formula  symmetry  method  result
In4S4TeSe  Imm2  LDA  volume of the conventional unit cell (20 atoms) 586.0 Å³
scandium tantalum aluminum boride ScTa2AlB4  P6_3/mmc  r2SCAN  volume of the conventional unit cell (Z = 2) 183.0 Å³